DFT results

CuBSe₂(110) grown on La₂SiO₅(101̄) by r2SCAN+rVV10 => work of separation (WoS) 0.523 J/m2, shortest film–substrate distance 1.99 Å, interfacial dipole 0.410 eV